DFT results

According to r²SCAN, tetragonal Al<sub>3</sub>Ru<sub>2</sub>Zn (P4/mmm, #123) has a formation enthalpy of -0.59 eV/atom.